First-principles data

formula & symmetry & case & theory & remark & result \\
\hline
tetragonal YB$_{4}$(100)/orthorhombic Ag$_{2}$O$_{3}$(110) interface & - & - & r2SCAN+rVV10 & this method failed a lab check: work of separation & separation work 5.86 J/m^2 \\
KGeO6I & P312 & +2.4% uniaxial strain along [1-100], other dimensions held & HSE06 hybrid DFT & - & theoretical min. direct gap 4.610 eV; energy difference ΔE with respect to the unstrained lattice 5.374 meV per atom; stress along the uniaxial loading direction (positive for tension) 4.798 GPa \\
α-CuGaO$_{2}$ & - & point defect Mo$_{\mathrm{Ga}}$, Mo doping level: 14.3% & LDA+U & - & net spin magnetisation per cell 2.989 μ_B; max. atomic spin moment m$_{s}$ 2.237 μ_B \\
ordered CsHg$_{0.5}$Zn$_{1.5}$F$_{6}$ & C2/m & - & HSE06 hybrid DFT & - & largest magnitude of the magnetisation integrated over one Hg-centred atomic sphere 0.37 μ_B; largest magnitude of the magnetisation integrated over one F-centred atomic sphere 0.19 μ_B \\
a-(In$_{2}$O$_{3}$)$_{0.267}$(ZnO)$_{0.533}$(Ga$_{2}$O$_{3}$)$_{0.067}$(SnO$_{2}$)$_{0.133}$ & - & - & r2SCAN+rVV10 & a learned potential made the glass; this method failed its lab check; its conductivities tend to be low & AF thermal conductivity at 600 K 0.888 W/mK \\
Ba5In5Si & P-6m2 & - & r2SCAN meta-GGA & - & L* 78; redness (a*) 2; CIELAB b* (+ yellow, − blue) 2; CIELAB chroma 3 \\
In4Al2AsSb5 & P3m1 & -2% biaxial strain in the (0001) plane & PET-OMat-S (machine-learned potential) & - & lowest zone-centre optic mode frequency (negative when imaginary) 23.39 cm-1 \\
La-Ni-Pt-In compound La$_{2}$Ni$_{2}$Pt$_{5}$In & P4/mbm & - & r2SCAN meta-GGA & - & nearest-neighbour Ni–Pt distance 2.59 Å; nearest-neighbour La–Ni distance 2.69 Å; nearest-neighbour Pt–In distance 2.91 Å \\
PuTl7 & Fm-3m & (111) surface & r2SCAN meta-GGA & - & ΔE$_{ads}$ of undissociated CH$_{4}$ at the r²SCAN level -0.23 eV \\
Er-Ir-Sn compound Er$_{2}$Ir$_{3}$Sn$_{5}$ & Cmc2$_{1}$ & - & r2SCAN with the coupling to phonons & - & r2SCAN Sommerfeld coefficient 13.62 mJ/(mol K²) \\
Y-Mg-Pd-Pt compound Y$_{3}$Mg$_{3}$PdPt$_{2}$ & P$\bar{6}$2m & - & r2SCAN meta-GGA & - & DOS at the Fermi level 0.87 per eV per atom \\
ordered InP$_{0.5}$Sb$_{0.5}$ & Cm & - & PET-OMAD-S (machine-learned potential) & - & B$_{0}$ 51 GPa \\